First-principles data

Mo3PtS4Te4 (R3m) was studied in revTPSS (remark: doubtful: it includes the strain energy of another functional's geometry), where its formation energy per atom equals -0.46 eV/atom.